Simulation summary

Q: What does r²SCAN give for monoclinic Na₂LiNbO₄ (P2₁)?
A: The magnetic moment is 0.00 μ_B/atom.